Simulation summary

Compound & Symmetry & System & Functional & Remark & Result \\
\hline
Au2 Ir1 Mg5 & Pbam & - & r²SCAN & - & R(450 nm) 66 %; R(550 nm) 69 %; R(633 nm) 68 %; R(650 nm) 69 % \\
Ag3 Sc4 & I4/mmm & - & r²SCAN & - & Fermi-level DOS projected onto Sc 3d orbitals (per eV per Sc atom) 0.68; Fermi-level DOS projected onto Ag 4d orbitals (per eV per Ag atom) 0.033 \\
Au1 Pd8 Sr3 & R-3m & - & r²SCAN & - & per-atom electron population of the occupied Pd(4d) states 9.5; Pd 4d-band center vs. EF (occupied states) -2.32 eV; per-atom electron population of the occupied Au(5d) states 9.7; Au 5d-band center vs. EF (occupied states) -4.62 eV \\
Sc2CoCuC & P4/mmm & - & r²SCAN & - & minimum Co–C interatomic distance 1.78 Å; minimum Sc–C interatomic distance 2.27 Å; minimum Sc–Cu interatomic distance 2.88 Å \\
Pm-3m PrCd(110) on R-3m KLaO2(10-14) & - & - & r2SCAN+rVV10 & - & shortest interatomic distance across the interface 2.40 Å; dipole-induced potential shift at the interface 2.98 eV \\
Cs1 F6 Pd1 Rh1 & Imma & - & r²SCAN & - & volume per atom 16.9 Å³ per atom \\
TaNbCN & Pmm2 & - & PBEsol & - & density of states N(E) averaged over approximately EF ± 0.2 eV 0.521 states/eV per atom; average band velocity magnitude at EF 3.835 10⁵ m/s; Hill-averaged shear modulus GH 195.1 GPa; VRH-averaged elastic modulus E 486.4 GPa; direction-averaged Drude plasma frequency 4.577 eV; ρ × λ (directional average) 10.21 10⁻¹⁶ Ω m² \\
Ir1 O4 W1 & Cmmm & - & r²SCAN & - & density ρ 11.05 g/cm^3; average nearest-neighbor distance ⟨dNN⟩ 1.966 Å; cell parameter a 6.534 Å; unit-cell parameter b 6.692 Å; lattice parameter c 3.024 Å; mean distance between the tungsten site and the 6 closest atoms 1.979 Å \\
YRu2P2 & I4/mmm & +3.38% shear strain between [100] and [001] & PBEsol & - & lowest q = 0 optical phonon frequency ν_opt (minus sign if imaginary) 116.3 cm^-1 \\
S1 Se1 W1 & P-3m1 & (0001) slab, terminated by S over W, S and Se & r2SCAN+rVV10 & - & cleavage energy Ecl 23.9 meV Å⁻²; azimuthally averaged tensile surface stress 0.0 N/m \\
Hf2 O1 Zr1 & Cc & - & r2SCAN+rVV10 & - & enthalpy of formation -1.52 eV atom⁻¹ \\
Na2Cu(CO3)(PO4) & P21/m & - & r²SCAN & - & valence-band separation Ev1 − Ev2 within the VBM spin channel 0.00 eV \\
ordered Mg0.75Zn0.25O & Pmmm & - & r2SCAN shifted to the HSE06 gap & - & long-wavelength index of refraction 1.77; electronic dielectric constant 3.13; refractive index at 589 nm 1.79; double refraction at long wavelengths 0.013; birefringence Δn at 589 nm 0.014; Abbe number Vd 55 \\
La3 P1 Te2 & P-3m1 & - & r2SCAN+rVV10 & - & Fermi-level density of states 0.46 per eV per atom \\
Y5As3 & P63/mcm & - & r²SCAN & - & magnetization M 0.00 μB per atom \\
Ca1 Pt1 Sr1 & P2_1/c & - & r²SCAN & - & volume per atom 30.3 Å³ per atom \\
Ba2 Ir1 Pd3 Sn4 & P-4m2 & - & r²SCAN & - & plasma energy 4.15 eV; root-mean-square Fermi velocity 5.55 ×10⁵ m/s; product of electrical resistivity ρ and carrier mean free path λ 16.3 ×10⁻¹⁶ Ω m²; minimum unscreened plasma frequency 2.40 eV; plasma frequency along the direction where it is highest 4.79 eV; ρ × λ (best axis) 12.2 ×10⁻¹⁶ Ω m² \\
Mn4 Ti5 & I4/mmm & ISPIN = 1 & r²SCAN & - & volume per atom 13.6 Å³ per atom \\
C12H18Cl4N2 & P-1 & - & r2SCAN+rVV10 & - & enthalpy of formation -0.18 eV atom⁻¹ \\
Sc5 Sn1 Zn2 & I4/mcm & - & r²SCAN & - & elastic constant C11 141 GPa; elastic constant C12 37.8 GPa; elastic constant C13 52.9 GPa; elastic constant C33 107 GPa; elastic constant C44 57.1 GPa; elastic constant C66 46.2 GPa \\
Ag1 Ni1 Rh2 Sc4 & R-3m & - & r²SCAN & - & interband imaginary permittivity ε″ at 3 eV 9.0; interband imaginary permittivity ε″ at 5 eV 11 \\
Ga2 Ni1 Rh3 & P-3m1 & -1% uniaxial strain parallel to [1-100] & PBEsol & - & density of states N(E) averaged over approximately EF ± 0.2 eV 0.930 states/eV per atom; spin polarisation near the Fermi level -22.35 %; maximum local spin moment 0.467 Bohr magnetons; energy difference ΔE with respect to the unstrained lattice 0.808 meV per atom; uniaxial stress σ (positive in tension) -1.966 GPa \\
Al1 B1 Ba1 F2 O3 & P-62c & Si(B) & r2SCAN with HSE06 band edges & further charges may be stable & photoluminescence linewidth at 300 K for recombination of a valence-band hole with the defect in charge state -1 0.86 eV \\
amorphous Si80Sc20 oxide & - & - & HSE06 & a learned potential made the glass & calculated band gap (tail states included) 5.794 eV \\
Cs2 Te3 Zr1 & Cmcm & (100) slab & r²SCAN & - & surface IP 3.63 eV \\
Ca6 O8 Ti1 & Fm-3m & - & r²SCAN & - & frequency of the strongest IR mode 252 cm^-1; infrared intensity IIR of the strongest IR-active phonon 4019 km/mol; total integrated IR intensity 11990 km/mol; maximum polar-mode LO frequency ωLO 614 cm^-1 \\
3C-SiC & F-43m & Ca on Si's site & r2SCAN with HSE06 band edges & - & unpaired-spin count for q = +1 3; unpaired-spin count for q = 0 2; unpaired-spin count for q = -1 1; unpaired-spin count for q = -2 0.00 \\
Ba3MgSn2O9 & P-3m1 & - & r²SCAN & - & magnetization M 0.13 μB per atom \\
CsZnPuCl6 & P312 & - & r2SCAN+U & - & absolute value of the spin moment μS at the Pu site (SOC included) 4.56 Bohr magnetons; net spin moment with SOC 4.86 μB per formula unit \\
Li4 O12 Te3 V1 & P2 & - & r2SCAN shifted to the HSE06 gap & - & long-wavelength index of refraction 2.03; electronic dielectric constant 4.13; refractive index at 589 nm 2.11; double refraction at long wavelengths 0.131; birefringence Δn at 589 nm 0.151; direct absorption edge (α = 1 μm⁻¹) 2.61 eV \\
Co1 Cu3 & R-3m & - & vdW-DF-C09 & doubtful: it includes the strain energy of another functional's geometry & enthalpy of formation 0.16 eV atom⁻¹ \\
zircon-type HfSiO4(110) covered by TaN(11-20) [P-62m] & - & - & r2SCAN+rVV10 & - & shortest interatomic distance across the interface 1.73 Å \\